DFT results

KGeBrF₂ [P2₁/m] by DFT (r2SCAN) => unit cell volume 245.3 Å³, number of atoms in the cell 10
MgZnIn₄O₈ [F4̄3m] by DFT (r2SCAN) => unit cell volume 716.4 Å³, number of formula units Z 4
WMo3S6Te2 [P3m1] by rVV10 => volume of the unit cell (12 atoms) 244.9 Å³
CdZnS2 [I-42d] by BLYP => cell volume 394.2 Å³, number of formula units Z 4
MoMn₂Al [Fm3̄m] by rVV10 => unit cell volume 207.0 Å³, number of atoms in the cell 16
ZrTl₂Ga [I4/mmm] by hybrid DFT (HSE06) => unit cell volume (Z = 2) 174.0 Å³, volume per atom 21.74 Å³
Zn₃Sb₂ [C2/m] by DFT (PBEsol) => conventional cell volume 487.1 Å³, number of atoms in the cell 20
GeSn₂C₂ [R3m] by PET-OMAD-S (machine-learned potential) => unit cell volume (hexagonal axes) 510.5 Å³, number of formula units Z 6
BaGa(BO₃)F₂ [P6₃/m] by r2SCAN+rVV10 => unit cell volume 195.2 Å³, number of formula units Z 2, volume per atom 12.20 Å³
Ag₂In₂S₃Se [C2] by r2SCAN+SOC => unit cell volume (16 atoms) 406.2 Å³, volume per atom 25.39 Å³
zinc blende CdS by DFT (r2SCAN) => cell volume V (Z = 4) 203.7 Å³
Nb2Ru2CN [Imma] by PET-OMat-S (machine-learned potential) => unit cell volume 296.6 Å³, number of formula units Z 4
Ni6GeSi [P4/mmm] by MACE-MPA-0 (machine-learned potential) => cell volume 88.78 Å³, number of formula units Z 1, volume per atom 11.10 Å³
Sr8LaZr7O24 [P-1] by r2SCAN0 => unit-cell volume 563.6 Å³, number of formula units Z 1
CeSbTe [Pnma] by r2SCAN+rVV10 => cell volume V (Z = 4) 359.8 Å³
KBaSb [P6̄2m] by DFT (PBEsol) => volume of the conventional unit cell 353.7 Å³, number of formula units Z 3
Nb₂TiTa₅ [Imm2] by MACE-MPA-0 (machine-learned potential) => volume of the unit cell 289.8 Å³, number of formula units Z 2
LiNaO [I4/mmm] by MACE-MPA-0+D3(BJ) (machine-learned potential) => conventional cell volume 339.6 Å³, number of formula units Z 8, volume per atom 14.15 Å³
Ti4Ru [R-3m] by DFT (PBEsol) => unit cell volume (hexagonal axes) 232.0 Å³, number of formula units Z 3, volume per atom 15.47 Å³
ZrGeO₄ [P2₁/c] by vdW-DF-cx => cell volume (Z = 2) 124.9 Å³
Sr₂InN [Cmcm] by DFT (PBEsol) => unit cell volume 402.9 Å³, number of formula units Z 4
HfAl₂ [P6/mmm] by PET-OMat-S (machine-learned potential) => volume of the conventional unit cell 53.06 Å³, number of atoms in the cell 3, volume per atom 17.69 Å³
MgHg₂Hf₃Ti₃Ag₃ [Cmm2] by DFT (r2SCAN) => unit cell volume (Z = 2) 459.1 Å³, volume per atom 19.13 Å³
GeC [R3m] by PET-MAD-S 1.6 (machine-learned potential) => volume of the conventional unit cell (hexagonal axes, 30 atoms) 357.6 Å³